| Crystal | Symmetry | Method | Remark | Result |
|---|---|---|---|---|
| YSbSe | P4/nmm | r²SCAN | - | magnetic moment per formula unit 0.00 μB |
| Fe4IrRhSi2 | P-4m2 | GGA-PBEsol | another spin order may be lower | magnetic moment per formula unit 9.46 μB |
| Ba2FeO4 | Cmce | r2SCAN+U | - | total magnetic moment per formula unit 4.00 μB |
| SrNi | Cmcm | r²SCAN | - | total spin moment 0.00 μB/formula unit |